Calculated properties

r2SCAN+SOC run on Mg2YZn3 (P4/mmm, #123) finished: cell volume (Z = 1) = 113.4 Å³, volume per atom = 18.90 Å³
r²SCAN run on NdMn2Si2 (I4/mmm, #139) finished: cell volume = 178.2 Å³, number of formula units Z = 2, volume per atom = 17.82 Å³
MACE-MPA-0 (machine-learned potential) run on Ir4Ru (I4/m, #87) finished: cell volume = 143.0 Å³, number of atoms in the cell = 10
r²SCAN run on Be2Sn2P3As (C2, #5) finished: cell volume = 327.0 Å³, number of formula units Z = 2, volume per atom = 20.44 Å³
LDA run on Sn2GeC2 (Imm2, #44) (remark: doubtful: the cells may differ in a second way, such as a distortion that only some of them made, so their differences needn't come from the stated change) finished: cell volume = 353.8 Å³, number of formula units Z = 4
PET-OMat-S (machine-learned potential) run on beta-Ti3Au finished: cell volume (8 atoms) = 133.2 Å³
GGA-PBE run on ScB2C2 (Pbam, #55) finished: cell volume = 185.4 Å³, number of formula units Z = 4, volume per atom = 9.270 Å³
r²SCAN run on Na2AuPb (F-43m, #216) finished: cell volume = 361.6 Å³, number of formula units Z = 4, volume per atom = 22.60 Å³
r²SCAN run on germanium disulfide (Fdd2, #43) finished: cell volume (Z = 24) = 2015 Å³
MACE-MPA-0 (machine-learned potential) run on hexagonal lithium peroxide (P6_3/mmc, #194) finished: cell volume = 69.46 Å³, number of atoms in the cell = 8, volume per atom = 8.683 Å³
SevenNet-l3i5 (machine-learned potential) run on K5InO4 (P2/m, #10) (remark: doubtful: it relaxed to a cell whose proportions differ from the given one's by over 8%) finished: cell volume = 249.3 Å³, number of atoms in the cell = 10
r²SCAN run on YAlGe (P-6m2) finished: cell volume (Z = 1) = 62.04 Å³
PET-OMat-S (machine-learned potential) run on HfCo4As2 (P4_2/mnm, #136) finished: cell volume = 183.3 Å³, number of atoms in the cell = 14
HSE06 run on Heusler InLaAg2 finished: cell volume = 376.9 Å³, number of formula units Z = 4
WC run on fcc copper finished: cell volume = 45.10 Å³, number of atoms in the cell = 4
r²SCAN run on Na2SnS3 (C2/m, #12) finished: cell volume = 509.3 Å³, number of formula units Z = 4
PET-OMat-S (machine-learned potential) run on strontium stannate (R-3, #148) finished: cell volume (hexagonal axes, Z = 6) = 457.1 Å³
HSE06 run on CaYPTe (R3m, #160) finished: cell volume (hexagonal axes) = 326.8 Å³, number of atoms in the cell = 12
rVV10 run on NbWSe4 (Cm, #8) finished: cell volume (Z = 2) = 264.8 Å³
r2SCAN+U run on cesium neptunate (I4/mmm, #139) finished: cell volume (14 atoms) = 286.4 Å³, volume per atom = 20.46 Å³
r²SCAN run on Ta2MoOs (Fm-3m, #225) finished: cell volume = 260.2 Å³, number of atoms in the cell = 16, volume per atom = 16.26 Å³
GGA-PBEsol run on ordered PbZr0.5Ti0.5O3 (P4/mmm, #123) finished: cell volume (10 atoms) = 131.4 Å³
r²SCAN run on Ba2NiH5 (Pmn21) finished: cell volume (Z = 2) = 245.6 Å³
GGA-PBEsol run on SnGeSi2O8 (Cmm2, #35) finished: cell volume = 222.1 Å³, number of formula units Z = 2, volume per atom = 9.253 Å³